Compound & Symmetry & Theory & Result \\
\hline
Na & Im-3m & EAM (force field) & volume of the unit cell (2 atoms) 78.99 Å³; volume per atom 39.49 Å³ \\
Ga$_{3}$Sc$_{5}$N$_{7}$P & P3m1 & SevenNet-0 (machine-learned potential) & volume of the unit cell 230.5 Å³; number of formula units Z 1 \\
rock-salt BaSe & Fm-3m & r2SCAN+D4 & volume of the unit cell (Z = 4) 290.9 Å³ \\
Sc$_{3}$Au intermetallic & Cmcm & DFT-PBEsol & volume of the unit cell 345.9 Å³; number of atoms in the cell 16 \\
calcium cadmium zinc sulfide CaCd$_{2}$ZnS$_{4}$ & R3m & PET-MAD-S 1.6 (machine-learned potential) & volume of the unit cell (hexagonal axes, Z = 3) 603.2 Å³ \\
HfTiSi$_{2}$O$_{8}$ & I$\bar{4}$m2 & WC & volume of the unit cell 245.6 Å³; number of formula units Z 2 \\
Mg3Zr2 & R-3m & rVV10 & volume of the unit cell (hexagonal axes, 15 atoms) 349.4 Å³; volume per atom 23.29 Å³ \\
rubidium oxide Rb$_{9}$O$_{2}$ & P2$_{1}$/m & r2SCAN+rVV10 & volume of the unit cell 1310 Å³; number of formula units Z 2 \\
HfZr$_{6}$Ti$_{5}$Fe$_{2}$Se$_{4}$ & Cm & DFT-PBEsol & volume of the unit cell 620.3 Å³; number of formula units Z 2; volume per atom 17.23 Å³ \\
Bi3InTe4 & Pm & r2SCAN+rVV10 & volume of the unit cell (24 atoms) 812.9 Å³; volume per atom 33.87 Å³ \\
C$_{10}$H$_{16}$N$_{4}$O$_{4}$ & P2$_{1}$/c & r2SCAN+D3(BJ) & volume of the unit cell 619.4 Å³; number of formula units Z 2 \\
KAl$_{3}$GeAs$_{2}$ & Ama2 & hybrid DFT (HSE06) & volume of the unit cell 709.2 Å³; number of formula units Z 4 \\